DFT results

compound & space group & system & theory & remark & result \\
\hline
LiI·H2O & Pmma & - & r2SCAN+rVV10 shifted to the HSE06 gap & - & optical absorption edge at 1 μm⁻¹ (direct transitions only) 5.15 eV; computed offset of the absorption onset above the band gap 0.34 eV; optical absorption edge at 10 μm⁻¹ (direct transitions only) 5.83 eV; direct absorption coefficient at 589 nm 0.00 per μm; ideal PCE at 0.5 μm absorber thickness (direct transitions only) 0.0 % \\
forsterite (Mg2SiO4) & Pnma & at 300 K & r²SCAN & - & ω at 50% κph accumulation 115 cm-1; ω at 90% κph accumulation 226 cm-1 \\
PdCoO₂(0001)/CaCO₃(101̄4) interface & - & - & r2SCAN+rVV10 & this method failed a lab check: work of separation & W_sep 1.41 J/m^2 \\
defect chalcopyrite ZnAl₂Te₄ & - & - & r2SCAN shifted to the HSE06 gap + spin-orbit coupling & - & computed offset of the absorption onset above the band gap 0.27 eV; optical absorption edge at 10 μm⁻¹ (direct transitions only) 3.19 eV; direct absorption coefficient at 589 nm 0.00 per μm; ideal PCE at 0.5 μm absorber thickness (direct transitions only) 11.5 % \\
Ge1 S2 & I4̄2d, No. 122 & - & PBEsol & - & minimum optical phonon frequency ω_min at the Γ point (imaginary modes negative) 89.26 cm-1 \\
Al1 Ge1 Mn4 & Pmc2₁, No. 26 & - & r²SCAN & metallic, and in good metals electrons carry most of the heat & Pugh's ductility index (B/G) 1.33; longitudinal speed of sound 5.10 km/s; shear wave velocity 3.12 km/s; average speed of sound 3.45 km/s; ΘD 424 K; κph,min 1.1 W/m·K \\
As4 Ca3 Cu2 Ni2 & P3̄m1, No. 164 & neutral V(Ni) center, cell size N_atoms = 33 & OFR2 & - & DOS within ~0.4 eV of EF 0.407 states/eV per atom \\
Ca2 Cl1 O4 P1 & Pbcm, No. 57 & at 300 kelvin & r²SCAN & - & a-axis lattice thermal conductivity of a single 100 nm grain 2.0 W/m·K; κL along b in a single 100 nm grain 3.4 W/m·K; single-grain lattice thermal conductivity κl (c axis, 100 nm grain) 2.2 W/m·K \\